formula & symmetry & theory & result \\
\hline
γ-InSe & R3m & LDA & unit-cell volume (hexagonal axes) 330.6 Å³; number of atoms in the cell 12; volume per atom 27.55 Å³ \\
orthorhombic Ag₃NbS₂Te₂ & Cmm2 & PBE & conventional cell volume 449.2 Å³; number of formula units Z 2; volume per atom 28.07 Å³ \\
tetragonal AgSe₂Tl & I4̄2d & PET-OMAD-S (machine-learned potential) & conventional cell volume (Z = 4) 454.0 Å³ \\
Co2TiSi & Fm-3m & MACE-MPA-0 (a learned potential that was trained on PBE), at its own relaxed structure and not DFT's & unit-cell volume (Z = 4) 185.8 Å³ \\
GeBi4STe6 & P-3m1 & r²SCAN+rVV10 & unit cell volume 385.8 Å³; number of atoms in the cell 12 \\
FeSeO3F & P21/c & PBE+U & cell volume (24 atoms) 323.0 Å³ \\
monoclinic As₃GaIr₂K₂Pt₂ & C2 & r2SCAN & volume of the unit cell 438.6 Å³; number of formula units Z 2 \\
tetragonal Ag₆AuPtSc₄ & I4mm & r²SCAN+rVV10+SOC & volume of the unit cell 431.9 Å³; number of formula units Z 2 \\
cubic Laves phase Rh₂Sm & - & r²SCAN0 & conventional cell volume (24 atoms) 421.9 Å³ \\
GeBiSbS4 & R3m & optB88-vdW & cell volume V (hexagonal axes, Z = 3) 499.0 Å³ \\
Cs3GeF7 & Pm-3m & r²SCAN+rVV10 & unit-cell volume (11 atoms) 219.4 Å³; volume per atom 19.95 Å³ \\
monoclinic Br₃Fr₂I₂Li₃ & C2/m & r²SCAN+D3(BJ)-ATM & volume of the unit cell (Z = 2) 693.7 Å³; volume per atom 34.69 Å³ \\
trigonal CuF & P3₁21 & r2SCAN & volume of the unit cell (6 atoms) 72.90 Å³ \\
MoMn & Pm-3m & PBEsol & unit cell volume (Z = 1) 25.78 Å³; volume per atom 12.89 Å³ \\
trigonal AlAsIn₂N₂ & P3m1 & PBEsol & cell volume V (Z = 1) 101.0 Å³ \\
tetragonal As₃Ga₂In₄N₃ & P4̄m2 & PBEsol & unit cell volume (12 atoms) 234.1 Å³; volume per atom 19.51 Å³ \\